Computed values

[r2SCAN] LiScSn2 (No. 123): r2SCAN resistivity of a square wire of width 8 nm at room temperature = 36.9 μΩ-cm
[optB86b-vdW] Ge2As2Te5 (P-3m1): theoretical energy band gap = 0.2 eV